Calculated properties

compound, symmetry, system, functional, magnetic moment [μB/atom]
ScCo2Al, "Fm-3m, cubic", in the ScCo2Sn lattice, PBEsol, 0.00